First-principles data

Task: estimate the r2SCAN+U result for Ni₂FeNbO₆ in R3, No. 146.
Answer: total magnetic moment per formula unit 0.00 μB

Task: estimate the r2SCAN result for InTiS₂ in R3̄m, No. 166.
Answer: total magnetic moment per formula unit 0.00 μB

Task: estimate the PBEsol result for ThCr2Si2-type BaCo2As2 in I4/mmm (remark: other calculations of this phase find no net moment).
Answer: total magnetic moment per formula unit 0.95 μB

Task: estimate the r2SCAN+rVV10 result for Mg₂HgTe₃ in Cc, No. 9.
Answer: total magnetic moment per formula unit 0.00 μB

Q: What does HSE06 give for BaLaFeRuO₆ in P4̄2c, No. 112 (remark: doubtful; another spin order may be lower)?
A: The total magnetic moment per formula unit is 4.00 μB.

Task: estimate the r2SCAN+rVV10 result for Ba₄Ag₂PbBi₂Te₆ in R3̄m, No. 166.
Answer: total magnetic moment per formula unit 0.00 μB

Q: What does r2SCAN+U give for Cu₃Ti₂Ta₂O₁₂ in Pn3̄, No. 201?
A: The total magnetic moment per formula unit is 0.00 μB.

Q: What does PBE give for KCuPo in P63/mmc?
A: The total magnetic moment per formula unit is 0.00 μB.

Q: What does PBE0 give for h-LuMnO₃ in P6₃cm, No. 185?
A: The total magnetic moment per formula unit is 1.33 μB.

Q: What does PBEsol give for Sc₃Cu₂ZnN in Fd3̄m, No. 227?
A: The total magnetic moment per formula unit is 0.00 μB.

Q: What does r2SCAN give for BaThAs₂ in P6₃/mmc, No. 194?
A: The total magnetic moment per formula unit is 0.00 μB.

Task: estimate the PBEsol result for Sc₅As₄Te in P6₃/mmc, No. 194.
Answer: total magnetic moment per formula unit 0.00 μB

Task: estimate the r2SCAN+U result for Ag2MnTeO6 in R3.
Answer: total magnetic moment per formula unit 3.0 μB

Q: What does r2SCAN give for MgZrRh₂ in P6₃/mmc, No. 194?
A: The total magnetic moment per formula unit is 0.00 μB.

Task: estimate the r2SCAN+U result for MnInO₃ in P6₃cm, No. 185.
Answer: total magnetic moment per formula unit 1.33 μB

Task: estimate the r2SCAN+rVV10 result for mackinawite (FeS) in P4/nmm, No. 129.
Answer: total magnetic moment per formula unit 0.00 μB

Q: What does r2SCAN give for LaCoAuGe₂ in I4̄m2, No. 119?
A: The total magnetic moment per formula unit is 1.71 μB.

Task: estimate the r2SCAN result for TiMoB in Cmcm, No. 63.
Answer: total magnetic moment per formula unit 0.00 μB

Task: estimate the r2SCAN result for Ni₇Pt₅ in P1, No. 1.
Answer: total magnetic moment per formula unit 7.71 μB

Q: What does LDA give for CeFe₂In₃ in P6/mmm, No. 191 (remark: doubtful)?
A: The total magnetic moment per formula unit is 0.00 μB.

Task: estimate the LDA result for MnO in Cmc2₁, No. 36.
Answer: total magnetic moment per formula unit 0.00 μB

Task: estimate the HSE06 result for Mg5VO6 in C2/m (remark: other calculations of this phase find no net moment).
Answer: total magnetic moment per formula unit 3.0 μB

Q: What does MS0 give for Pt5FeZn4 in P4/mmm (remark: another spin order may be lower)?
A: The total magnetic moment per formula unit is 3.71 μB.

Q: What does vdW-DF2 give for NbCo2Ni in R-3m?
A: The total magnetic moment per formula unit is 0.38 μB.

Task: estimate the PBEsol result for Sr₂VSe₄ in I4/mmm, No. 139 (remark: another spin order may be lower).
Answer: total magnetic moment per formula unit 1.05 μB

Task: estimate the HSE06 result for Li₄IrO₄ in I4/m, No. 87 (remark: not the ground state; doubtful: two programs disagree under PBEsol).
Answer: total magnetic moment per formula unit 3.00 μB

Q: What does r2SCAN+SOC give for Ag₂Rh₃Zn in P4/mmm, No. 123 (remark: another spin order may be lower)?
A: The total magnetic moment per formula unit is 1.89 μB.

Q: What does HSE06 give for BaPbTi2O6 in Pmm2?
A: The total magnetic moment per formula unit is 0.00 μB.

Task: estimate the HSE06 result for MnRh5Cu2 in I4/mmm (remark: other calculations of this phase find no net moment).
Answer: total magnetic moment per formula unit 3.23 μB

Task: estimate the r2SCAN result for Co3Au in P-3.
Answer: total magnetic moment per formula unit 5.5 μB

Task: estimate the optB88-vdW result for rutile FeF₂ in P4₂/mnm, No. 136 (remark: in its own antiferromagnetic order).
Answer: total magnetic moment per formula unit 0.00 μB

Q: What does PBEsol give for Mn7Pd9 in I4/mmm (remark: not the ground state)?
A: The total magnetic moment per formula unit is 30.87 μB.